Calculations on C4H8F2O6Pb2S2 in #15 with r2SCAN shifted to the HSE06 gap+SOC yield a direct absorption edge (α = 1 μm⁻¹) of 5.35 eV, a calculated absorption threshold measured from the band-gap energy of 0.04 eV, a direct absorption edge (α = 10 μm⁻¹) of 5.40 eV, an absorption coefficient at 589 nm from direct transitions of 0.00 per μm and a maximum theoretical PV efficiency for a 0.5-micrometer-thick absorber (direct absorption only) of 0.0 %. Calculations on AlCs3F6 in #148 with r2SCAN shifted to the HSE06 gap yield a direct absorption edge (α = 1 μm⁻¹) of 9.02 eV, a calculated absorption threshold measured from the band-gap energy of 0.45 eV, a direct absorption edge (α = 10 μm⁻¹) of 9.68 eV, an absorption coefficient at 589 nm from direct transitions of 0.00 per μm and a maximum theoretical PV efficiency for a 0.5-micrometer-thick absorber (direct absorption only) of 0.0 %. Calculations on Ag3HfF7 in Cm with r2SCAN shifted to the HSE06 gap yield a direct absorption edge (α = 1 μm⁻¹) of 3.88 eV, a calculated absorption threshold measured from the band-gap energy of 0.38 eV, a direct absorption edge (α = 10 μm⁻¹) of 4.73 eV, an absorption coefficient at 589 nm from direct transitions of 0.00 per μm and a maximum theoretical PV efficiency for a 0.5-micrometer-thick absorber (direct absorption only) of 0.4 %. With r2SCAN+rVV10 shifted to the HSE06 gap, we obtain for C4H16Cl4CuN6 in #15 a direct absorption edge (α = 1 μm⁻¹) of 2.98 eV, a calculated absorption threshold measured from the band-gap energy of 0.04 eV, a direct absorption edge (α = 10 μm⁻¹) of 2.98 eV, an absorption coefficient at 589 nm from direct transitions of 0.00 per μm and a maximum theoretical PV efficiency for a 0.5-micrometer-thick absorber (direct absorption only) of 3.5 %. With r2SCAN+U shifted to the HSE06 gap, we obtain for F6FeRh in #163 a direct absorption edge (α = 1 μm⁻¹) of 3.27 eV, a calculated absorption threshold measured from the band-gap energy of 0.09 eV, a direct absorption edge (α = 10 μm⁻¹) of 3.47 eV, an absorption coefficient at 589 nm from direct transitions of 0.00 per μm and a maximum theoretical PV efficiency for a 0.5-micrometer-thick absorber (direct absorption only) of 2.3 %. With r2SCAN+rVV10 shifted to the HSE06 gap, we obtain for AlCl4LiO6S3 in #62 a direct absorption edge (α = 1 μm⁻¹) of 4.11 eV, a calculated absorption threshold measured from the band-gap energy of 0.02 eV, a direct absorption edge (α = 10 μm⁻¹) of 4.19 eV, an absorption coefficient at 589 nm from direct transitions of 0.00 per μm and a maximum theoretical PV efficiency for a 0.5-micrometer-thick absorber (direct absorption only) of 0.0 %. With r2SCAN shifted to the HSE06 gap, we obtain for Cs2Mo3O10 in #15 a direct absorption edge (α = 1 μm⁻¹) of 5.01 eV, a calculated absorption threshold measured from the band-gap energy of 0.08 eV, a direct absorption edge (α = 10 μm⁻¹) of 5.14 eV, an absorption coefficient at 589 nm from direct transitions of 0.00 per μm and a maximum theoretical PV efficiency for a 0.5-micrometer-thick absorber (direct absorption only) of 0.0 %. Calculations on NaY(PO4)F in C2/m with r2SCAN shifted to the HSE06 gap yield a direct absorption edge (α = 1 μm⁻¹) of 8.09 eV, a calculated absorption threshold measured from the band-gap energy of 0.58 eV, a direct absorption edge (α = 10 μm⁻¹) of 8.22 eV, an absorption coefficient at 589 nm from direct transitions of 0.00 per μm and a maximum theoretical PV efficiency for a 0.5-micrometer-thick absorber (direct absorption only) of 0.0 %. Calculations on O6Se2Zr in #14 with r2SCAN shifted to the HSE06 gap yield a direct absorption edge (α = 1 μm⁻¹) of 5.47 eV, a calculated absorption threshold measured from the band-gap energy of 0.14 eV, a direct absorption edge (α = 10 μm⁻¹) of 5.66 eV, an absorption coefficient at 589 nm from direct transitions of 0.00 per μm and a maximum theoretical PV efficiency for a 0.5-micrometer-thick absorber (direct absorption only) of 0.0 %. With r2SCAN+U shifted to the HSE06 gap, we obtain for BaCuF7Fe in #9 a direct absorption edge (α = 1 μm⁻¹) of 3.91 eV, a calculated absorption threshold measured from the band-gap energy of 0.00 eV, a direct absorption edge (α = 10 μm⁻¹) of 5.50 eV, an absorption coefficient at 589 nm from direct transitions of 0.00 per μm and a maximum theoretical PV efficiency for a 0.5-micrometer-thick absorber (direct absorption only) of 0.1 %. Calculations on O8P2SrZr in #2 with r2SCAN shifted to the HSE06 gap yield a direct absorption edge (α = 1 μm⁻¹) of 6.21 eV, a calculated absorption threshold measured from the band-gap energy of 0.11 eV, a direct absorption edge (α = 10 μm⁻¹) of 6.46 eV, an absorption coefficient at 589 nm from direct transitions of 0.00 per μm and a maximum theoretical PV efficiency for a 0.5-micrometer-thick absorber (direct absorption only) of 0.0 %. With r2SCAN shifted to the HSE06 gap, we obtain for eta-O3U a direct absorption edge (α = 1 μm⁻¹) of 3.85 eV, a calculated absorption threshold measured from the band-gap energy of 0.07 eV, a direct absorption edge (α = 10 μm⁻¹) of 4.00 eV, an absorption coefficient at 589 nm from direct transitions of 0.00 per μm and a maximum theoretical PV efficiency for a 0.5-micrometer-thick absorber (direct absorption only) of 0.2 %. With r2SCAN+rVV10 shifted to the HSE06 gap, we obtain for HfNd2Rb2S6 in #12 (remark: 4f levels left out) a direct absorption edge (α = 1 μm⁻¹) of 3.49 eV, a calculated absorption threshold measured from the band-gap energy of 0.52 eV, a direct absorption edge (α = 10 μm⁻¹) of 3.65 eV, an absorption coefficient at 589 nm from direct transitions of 0.00 per μm and a maximum theoretical PV efficiency for a 0.5-micrometer-thick absorber (direct absorption only) of 1.3 %. With r2SCAN+U shifted to the HSE06 gap, we obtain for CoF3 in #140 a direct absorption edge (α = 1 μm⁻¹) of 4.28 eV, a calculated absorption threshold measured from the band-gap energy of 0.13 eV, a direct absorption edge (α = 10 μm⁻¹) of 4.92 eV, an absorption coefficient at 589 nm from direct transitions of 0.00 per μm and a maximum theoretical PV efficiency for a 0.5-micrometer-thick absorber (direct absorption only) of 0.0 %. With r2SCAN+U shifted to the HSE06 gap, we obtain for Mn3O14P4Zn in #14 a direct absorption edge (α = 1 μm⁻¹) of 5.39 eV, a calculated absorption threshold measured from the band-gap energy of 0.92 eV, a direct absorption edge (α = 10 μm⁻¹) of 7.08 eV, an absorption coefficient at 589 nm from direct transitions of 0.00 per μm and a maximum theoretical PV efficiency for a 0.5-micrometer-thick absorber (direct absorption only) of 0.0 %. With r2SCAN shifted to the HSE06 gap, we obtain for Ac3Ga5O14Pb in #150 a direct absorption edge (α = 1 μm⁻¹) of 4.12 eV, a calculated absorption threshold measured from the band-gap energy of 0.07 eV, a direct absorption edge (α = 10 μm⁻¹) of 4.60 eV, an absorption coefficient at 589 nm from direct transitions of 0.00 per μm and a maximum theoretical PV efficiency for a 0.5-micrometer-thick absorber (direct absorption only) of 0.0 %. Calculations on BeCN2 in #122 with r2SCAN shifted to the HSE06 gap yield a direct absorption edge (α = 1 μm⁻¹) of 6.26 eV, a calculated absorption threshold measured from the band-gap energy of 0.46 eV, a direct absorption edge (α = 10 μm⁻¹) of 6.41 eV, an absorption coefficient at 589 nm from direct transitions of 0.00 per μm and a maximum theoretical PV efficiency for a 0.5-micrometer-thick absorber (direct absorption only) of 0.0 %. With r2SCAN+rVV10 shifted to the HSE06 gap, we obtain for Cl8Pu2RbTl in #10 a direct absorption edge (α = 1 μm⁻¹) of 5.33 eV, a calculated absorption threshold measured from the band-gap energy of 1.74 eV, a direct absorption edge (α = 10 μm⁻¹) of 6.03 eV, an absorption coefficient at 589 nm from direct transitions of 0.00 per μm and a maximum theoretical PV efficiency for a 0.5-micrometer-thick absorber (direct absorption only) of 0.1 %. Calculations on orthorhombic CuLa2O4 with r2SCAN shifted to the HSE06 gap yield a direct absorption edge (α = 1 μm⁻¹) of 3.49 eV, a calculated absorption threshold measured from the band-gap energy of 0.22 eV, a direct absorption edge (α = 10 μm⁻¹) of 3.60 eV, an absorption coefficient at 589 nm from direct transitions of 0.00 per μm and a maximum theoretical PV efficiency for a 0.5-micrometer-thick absorber (direct absorption only) of 1.2 %. Calculations on RbK2AgO2 in Pnnm with r2SCAN shifted to the HSE06 gap yield a direct absorption edge (α = 1 μm⁻¹) of 3.53 eV, a calculated absorption threshold measured from the band-gap energy of 0.52 eV, a direct absorption edge (α = 10 μm⁻¹) of 4.23 eV, an absorption coefficient at 589 nm from direct transitions of 0.00 per μm and a maximum theoretical PV efficiency for a 0.5-micrometer-thick absorber (direct absorption only) of 1.1 %. Calculations on K2(HCO3)F·H2O in #11 with r2SCAN shifted to the HSE06 gap yield a direct absorption edge (α = 1 μm⁻¹) of 7.77 eV, a calculated absorption threshold measured from the band-gap energy of 0.95 eV, a direct absorption edge (α = 10 μm⁻¹) of 8.64 eV, an absorption coefficient at 589 nm from direct transitions of 0.00 per μm and a maximum theoretical PV efficiency for a 0.5-micrometer-thick absorber (direct absorption only) of 0.0 %. With r2SCAN shifted to the HSE06 gap, we obtain for K2O6S3 in #62 a direct absorption edge (α = 1 μm⁻¹) of 5.37 eV, a calculated absorption threshold measured from the band-gap energy of 0.30 eV, a direct absorption edge (α = 10 μm⁻¹) of 6.80 eV, an absorption coefficient at 589 nm from direct transitions of 0.00 per μm and a maximum theoretical PV efficiency for a 0.5-micrometer-thick absorber (direct absorption only) of 0.0 %. With r2SCAN+rVV10 shifted to the HSE06 gap, we obtain for C22H30N12NiO8 in #2 a direct absorption edge (α = 1 μm⁻¹) of 4.74 eV, a calculated absorption threshold measured from the band-gap energy of 0.61 eV, a direct absorption edge (α = 10 μm⁻¹) of 4.79 eV, an absorption coefficient at 589 nm from direct transitions of 0.00 per μm and a maximum theoretical PV efficiency for a 0.5-micrometer-thick absorber (direct absorption only) of 0.0 %. Calculations on CuSnF6 in P-1 with r2SCAN shifted to the HSE06 gap yield a direct absorption edge (α = 1 μm⁻¹) of 4.70 eV, a calculated absorption threshold measured from the band-gap energy of 0.10 eV, a direct absorption edge (α = 10 μm⁻¹) of 4.70 eV, an absorption coefficient at 589 nm from direct transitions of 0.00 per μm and a maximum theoretical PV efficiency for a 0.5-micrometer-thick absorber (direct absorption only) of 0.0 %. With r2SCAN shifted to the HSE06 gap, we obtain for anhydrous carnotite (KO6UV) a direct absorption edge (α = 1 μm⁻¹) of 3.89 eV, a calculated absorption threshold measured from the band-gap energy of 0.01 eV, a direct absorption edge (α = 10 μm⁻¹) of 4.22 eV, an absorption coefficient at 589 nm from direct transitions of 0.00 per μm and a maximum theoretical PV efficiency for a 0.5-micrometer-thick absorber (direct absorption only) of 0.1 %. With r2SCAN+rVV10 shifted to the HSE06 gap, we obtain for C9H13NO6S in P21 a direct absorption edge (α = 1 μm⁻¹) of 5.36 eV, a calculated absorption threshold measured from the band-gap energy of 0.02 eV, a direct absorption edge (α = 10 μm⁻¹) of 5.38 eV, an absorption coefficient at 589 nm from direct transitions of 0.00 per μm and a maximum theoretical PV efficiency for a 0.5-micrometer-thick absorber (direct absorption only) of 0.0 %. With r2SCAN+rVV10 shifted to the HSE06 gap, we obtain for F6Hg3SnTe2 in #12 a direct absorption edge (α = 1 μm⁻¹) of 3.38 eV, a calculated absorption threshold measured from the band-gap energy of 0.22 eV, a direct absorption edge (α = 10 μm⁻¹) of 3.54 eV, an absorption coefficient at 589 nm from direct transitions of 0.00 per μm and a maximum theoretical PV efficiency for a 0.5-micrometer-thick absorber (direct absorption only) of 1.7 %. Calculations on CeCs2O3 in #36 with r2SCAN shifted to the HSE06 gap yield a direct absorption edge (α = 1 μm⁻¹) of 4.07 eV, a calculated absorption threshold measured from the band-gap energy of 0.08 eV, a direct absorption edge (α = 10 μm⁻¹) of 4.23 eV, an absorption coefficient at 589 nm from direct transitions of 0.00 per μm and a maximum theoretical PV efficiency for a 0.5-micrometer-thick absorber (direct absorption only) of 0.0 %. Calculations on Ra2CuO2Cl in R-3m with r2SCAN+rVV10 shifted to the HSE06 gap yield a direct absorption edge (α = 1 μm⁻¹) of 3.84 eV, a calculated absorption threshold measured from the band-gap energy of 0.30 eV, a direct absorption edge (α = 10 μm⁻¹) of 4.68 eV, an absorption coefficient at 589 nm from direct transitions of 0.00 per μm and a maximum theoretical PV efficiency for a 0.5-micrometer-thick absorber (direct absorption only) of 0.2 %. Calculations on BeSe in #129 with r2SCAN+rVV10 shifted to the HSE06 gap yield a direct absorption edge (α = 1 μm⁻¹) of 4.85 eV, a calculated absorption threshold measured from the band-gap energy of 1.35 eV, a direct absorption edge (α = 10 μm⁻¹) of 5.64 eV, an absorption coefficient at 589 nm from direct transitions of 0.00 per μm and a maximum theoretical PV efficiency for a 0.5-micrometer-thick absorber (direct absorption only) of 0.1 %. Calculations on BeF4Na2 in #14 with r2SCAN shifted to the HSE06 gap yield a direct absorption edge (α = 1 μm⁻¹) of 9.50 eV, a calculated absorption threshold measured from the band-gap energy of 0.28 eV, a direct absorption edge (α = 10 μm⁻¹) of 9.92 eV, an absorption coefficient at 589 nm from direct transitions of 0.00 per μm and a maximum theoretical PV efficiency for a 0.5-micrometer-thick absorber (direct absorption only) of 0.0 %. Calculations on B2CoGeO6 in #148 with r2SCAN+U shifted to the HSE06 gap yield a direct absorption edge (α = 1 μm⁻¹) of 5.18 eV, a calculated absorption threshold measured from the band-gap energy of 0.22 eV, a direct absorption edge (α = 10 μm⁻¹) of 6.06 eV, an absorption coefficient at 589 nm from direct transitions of 0.00 per μm and a maximum theoretical PV efficiency for a 0.5-micrometer-thick absorber (direct absorption only) of 0.0 %.